We ran r2SCAN+rVV10 on Fd-3m MgAl2O4(110) on Fm-3m MgSe(100) and found that its work of separation per unit area is 1.18 J/m², its minimum atom–atom distance between film and substrate is 1.94 Å and its interfacial dipole energy is -0.255 eV.